First-principles data

We ran r2SCAN+rVV10 on triclinic CAs₂O₅ (space group P1, #1) and found that its elastic constant (C11) is 41.9 GPa, its elastic constant (C12) is 27.1 GPa, its elastic constant (C13) is 25.0 GPa, its elastic constant (C22) is 83.6 GPa, its elastic constant (C23) is 22.7 GPa and its elastic constant (C33) is 62.2 GPa. We ran r2SCAN+U on trigonal Cs₃SrNp₂O₉ (space group P3m1, #156) and found that its energy above hull is 83 meV/atom and its density is 6.87 g/cm³. When n-type carriers in trigonal BaY₆Si₃B₆O₂₄F₂ (space group P3m1, #156) is calculated with r2SCAN + SOC, the Seebeck coefficient at 600 K (doping 1e+18 per cm³) is -591 μV/K, the Seebeck coefficient at 600 K (doping 1e+19 per cm³) is -394 μV/K, the Seebeck coefficient at 600 K (doping 1e+20 per cm³) is -206 μV/K and the Seebeck coefficient at 600 K (doping 1e+21 per cm³) is -67 μV/K. We ran r2SCAN meta-GGA on trigonal BaBi₂O₆ (space group P3̄1m, #162) and found that its electronic permittivity by r2SCAN is 3.98. When monoclinic Y₄AlGe₄ (space group C2/m, #12) is calculated with r2SCAN meta-GGA, the plasma frequency is 2.87 eV, the rms Fermi velocity is 4.14 ×10⁵ m/s, the resistivity times mean free path is 26.8 ×10⁻¹⁶ Ω m², the lowest plasma frequency is 2.51 eV, the highest plasma frequency is 3.36 eV and the resistivity times mean free path along best axis is 20.5 ×10⁻¹⁶ Ω m². When ZnNi3O4 (space group Pm-3m) is calculated with HSE06 hybrid DFT, the strongest infrared line in HSE06 is 354 cm⁻¹, the strength of the strongest infrared line in HSE06 is 4472 km/mol per formula unit, the strength per volume of all the infrared lines in HSE06 is 62.71 km/mol per Å³, the share of the strongest infrared line in the strength of all, in HSE06 is 96 % and the highest vibration at Γ, without the longitudinal shift, in HSE06 is 483 cm⁻¹. We ran r2SCAN+rVV10 on a small electron polaron in orthorhombic BaAg₂SnSe₄ (space group I222, #23) (remark: no self-trapped carrier was found) and found that its trapping energy is 0.00 eV. When Ti4CO3 (space group Pm-3m) is calculated with WC (remark: doubtful: it includes the strain energy of another functional's geometry), the formation energy is -2.13 eV per atom.